Within the Wannier-Mott model (on r²SCAN's masses and permittivity), 15R-SiC in R3m (remark: by the Wannier-Mott model) is found to have a calculated excitonic binding energy entering the optical bandgap of 0.08 eV.